{"compound": "ZnTlN3O6", "space_group": "R3", "method": "r2SCAN", "conventional cell volume (hexagonal axes) [Å³]": 409.2, "number of formula units Z": 3}
{"compound": "SrLaBiZrO6", "space_group": "R3", "method": "r2SCAN", "volume of the conventional unit cell (hexagonal axes) [Å³]": 478.9, "number of formula units Z": 3}
{"compound": "C7H6AgN5", "space_group": "P21/c", "method": "r2SCAN+rVV10", "unit cell volume (Z = 4) [Å³]": 744.8, "volume per atom [Å³]": 9.800}
{"compound": "LiCuAl2Se4", "space_group": "I-4", "method": "HSE06", "volume of the unit cell (16 atoms) [Å³]": 359.2}
{"compound": "Al2BC", "space_group": "R-3m", "method": "r2SCAN", "conventional cell volume (hexagonal axes, Z = 6) [Å³]": 308.6}
{"compound": "BaAl2Te2Se2", "space_group": "Cccm", "method": "r2SCAN", "unit-cell volume [Å³]": 925.1, "number of formula units Z": 4}
{"compound": "fcc iron", "space_group": "Fm-3m", "method": "LAK", "remark": "not the ground state; doubtful", "volume of the unit cell [Å³]": 52.02, "number of atoms in the cell": 4, "volume per atom [Å³]": 13.01}
{"compound": "Ge2Sc2Te5", "space_group": "P-3m1", "method": "rVV10", "volume of the unit cell (9 atoms) [Å³]": 267.8, "volume per atom [Å³]": 29.76}
{"compound": "LaAuO2", "space_group": "R-3m", "method": "HSE06", "unit cell volume (hexagonal axes, 12 atoms) [Å³]": 232.0}
{"compound": "Y2HfNbN4", "space_group": "P2/m", "method": "r2SCAN", "unit cell volume (Z = 1) [Å³]": 100.6}
{"compound": "LiNbO3-type magnesium titanate", "space_group": "R3c", "method": "PBEsol", "unit cell volume (hexagonal axes, 30 atoms) [Å³]": 304.7}
{"compound": "PbMn2S6", "space_group": "P-31m", "method": "HSE06", "remark": "not the ground state", "unit cell volume (Z = 1) [Å³]": 186.4}
{"compound": "LiPuBi", "space_group": "Pnma", "method": "r2SCAN", "cell volume V (12 atoms) [Å³]": 303.5, "volume per atom [Å³]": 25.29}
{"compound": "CaIr2As2", "space_group": "I4/mmm", "method": "HSE06", "unit-cell volume (10 atoms) [Å³]": 188.9}
{"compound": "Ba3Mg4Ir4", "space_group": "I-43m", "method": "r2SCAN", "conventional cell volume [Å³]": 547.8, "number of formula units Z": 2}
{"compound": "RbLa(O2)2", "space_group": "I-42d", "method": "HSE06", "unit cell volume (Z = 4) [Å³]": 443.8, "volume per atom [Å³]": 18.49}
{"compound": "MnZrF6", "space_group": "C2/m", "method": "r2SCAN+U+rVV10", "cell volume [Å³]": 220.3, "number of formula units Z": 2}
{"compound": "Pt3Au2Cu", "space_group": "P-3m1", "method": "PBEsol", "unit cell volume (Z = 1) [Å³]": 90.71}
{"compound": "Al3SbTe3", "space_group": "Cm", "method": "r2SCAN+rVV10", "cell volume [Å³]": 430.4, "number of atoms in the cell": 14}
{"compound": "(NO)(BF4) (nitrosonium tetrafluoroborate)", "space_group": "C2", "method": "rev-vdW-DF2", "unit-cell volume [Å³]": 203.8, "number of atoms in the cell": 14}
{"compound": "Lu3O4Br", "space_group": "Cmcm", "method": "r2SCAN", "unit cell volume (Z = 4) [Å³]": 518.4, "volume per atom [Å³]": 16.20}
{"compound": "NaLi3(SO4)2", "space_group": "P-3", "method": "HSE06", "unit cell volume (14 atoms) [Å³]": 149.5}
{"compound": "CsIO3", "space_group": "Pmn21", "method": "r2SCAN", "unit cell volume [Å³]": 206.1, "number of formula units Z": 2}
{"compound": "Hf6BiTe", "space_group": "P4/mmm", "method": "r2SCAN", "volume of the conventional unit cell [Å³]": 176.6, "number of atoms in the cell": 8, "volume per atom [Å³]": 22.08}